Simulation summary

- MgBe3O4 in Pmn21: r²SCAN total magnetic moment 0.00 μB per formula unit